Computed values

Calculations on orthorhombic Al2InN3 [Cmc2_1, orthorhombic] with TASK yield a calculated difference between the minimum direct gap and the fundamental gap with the TASK functional of 0.00 eV. Calculations on rhombohedral AlCoSe3 [R3m, rhombohedral] with TASK yield a calculated difference between the minimum direct gap and the fundamental gap with the TASK functional of 0.13 eV.